First-principles data

Formula & Symmetry & Method & Result \\
\hline
rhombohedral KNbS3 & R3m, #160 & MS2 & cell volume V (hexagonal axes, 15 atoms) 355.4 Å³ \\
rhombohedral Ca2InPd3 & R-3m, #166 & DFT (r2SCAN) & cell volume V (hexagonal axes, Z = 3) 364.7 Å³ \\
orthorhombic SrNbO2N (strontium niobium oxynitride) & Ima2, #46 & DFT (r2SCAN) & volume of the unit cell 263.6 Å³; number of atoms in the cell 20 \\
tetragonal BaCuFTe & P4/nmm, #129 & r²SCAN+D4 & conventional cell volume 181.9 Å³; number of formula units Z 2 \\